DFT results

formula, space group, system, method, result
ZnO2, Pa-3, -, DFT (PBEsol), lowest zone-centre optic mode frequency (negative when imaginary) 127.0 cm-1
B19 NbPt, -, uniaxial strain ∥ [001]: +0.8%, r2SCAN meta-GGA, lowest zone-centre optic mode frequency (negative when imaginary) 85.17 cm-1
BaLa₂Sc₂O₇, P4₂/mnm, -, r2SCAN meta-GGA, 11 component of the elastic stiffness tensor in Voigt notation 225 GPa; 12 component of the elastic stiffness tensor in Voigt notation 89.2 GPa; 13 component of the elastic stiffness tensor in Voigt notation 104 GPa; 33 component of the elastic stiffness tensor in Voigt notation 230 GPa; 44 component of the elastic stiffness tensor in Voigt notation 77.9 GPa; 66 component of the elastic stiffness tensor in Voigt notation 78.8 GPa
Cd2Zn3S2Te3, R3m, +1% biaxial strain in the (0001) plane, HSE06 hybrid DFT, calculated smallest valence-to-conduction band gap at the same k-point 1.045 eV; strain energy per atom 1.312 meV atom⁻¹; ⟨σ∥⟩ (tension positive) 0.900 GPa